- SbGa2AlN4 (P-4m2, tetragonal): DFT (PBE) unit cell volume (8 atoms) 104.5 Å³
- AlGaN2 (P4/mmm, tetragonal): r2SCAN meta-GGA conventional cell volume (4 atoms) 35.34 Å³, volume per atom 8.834 Å³